Crystal, Symmetry, Case, Method, Result
Bi2O6S, C2/c, "neutral bismuth vacancy, Bi-rich", r2SCAN, unrelaxed formation energy 8.86 eV; change of net moment 1 μB
In2CuAgTe4, I-42m, at 300 K, r2SCAN+rVV10, lattice thermal conductivity (a) 3.1 W/(m K); lattice thermal conductivity (b) 3.1 W/(m K); lattice thermal conductivity (c) 2.8 W/(m K)
C12H16CdK2N12O16, C2/m, -, r2SCAN+rVV10, distance to the next valence band 0.01 eV
Mg4KPAs2, P4/mmm, -, r2SCAN, hole mass (harmonic mean over directions) 0.648 m_e
SnAlInF6, Cm, -, r2SCAN+rVV10, energy above hull 93 meV/atom; cohesive energy 4.59 eV/atom; density 4.61 g/cm³; formation energy with spin-orbit coupling -2.901 eV/atom
RhAlLa2O6, P21/c, -, r2SCAN, computed gap's slope with the logarithm of the volume -3.35 eV; gap's slope with pressure 17.7 meV per GPa; computed least direct gap's slope with the logarithm of the volume -3.35 eV
La5Li5Si4N12, P-4b2, "nitrogen vacancy, site 8i at 0.03 0.33 0.81", r2SCAN with HSE06 band edges, transition level above valence band (+3/+2) 0.97 eV; transition level below conduction band (+3/+2) 2.57 eV; transition level above valence band (+2/+1) 1.35 eV; transition level below conduction band (+2/+1) 2.19 eV; transition level above valence band (+1/0) 3.02 eV; transition level below conduction band (+1/0) 0.52 eV
SnNi2Sr2Si3, Cm, -, SevenNet-0 (machine-learned potential), volume 20.1 Å³ per atom